Calculated properties

[r²SCAN+SOC] Mo3Ru in Immm: cell volume = 121.5 Å³, number of formula units Z = 2
[PET-OMat-S (machine-learned potential)] CdCu2SiS4 in C2, monoclinic: cell volume = 313.8 Å³, number of atoms in the cell = 16, volume per atom = 19.61 Å³
[r2SCAN] Sn2AgCa2 in C2/m, monoclinic: unit-cell volume = 540.6 Å³, number of formula units Z = 4, volume per atom = 27.03 Å³
[BEEF-vdW] NiCoPd2Ca2P4 in C222, orthorhombic: unit cell volume = 316.4 Å³, number of atoms in the cell = 20
[r2SCAN] europium(II) orthophosphate in P-3, trigonal: unit-cell volume = 216.7 Å³, number of atoms in the cell = 13
[HSE06] Ca2Zn2CuAl in Cmcm: unit cell volume = 481.8 Å³, number of formula units Z = 4
[r2SCAN] Sn2CuCoSc2 in Pmc2_1, orthorhombic: conventional cell volume = 225.7 Å³, number of atoms in the cell = 12
[PBEsol] Sn2ZnSSe2 in Cmc21: cell volume V = 606.5 Å³, number of atoms in the cell = 24
[r2SCAN] NiPtIrTa in Pmmm, orthorhombic: unit cell volume = 57.02 Å³, number of atoms in the cell = 4, volume per atom = 14.26 Å³
[SevenNet-0 (machine-learned potential)] Pb3FeS4 in Cmmm, orthorhombic: cell volume V = 380.6 Å³, number of formula units Z = 2
[r2SCAN] Bi4Sn2Au2Pt4Ni4Y5Lu5Sb4 in I-4, tetragonal: conventional cell volume (120 atoms) = 2770 Å³
[PBEsol] Nb3Na2S6 in R32, rhombohedral: cell volume (hexagonal axes, 66 atoms) = 1253 Å³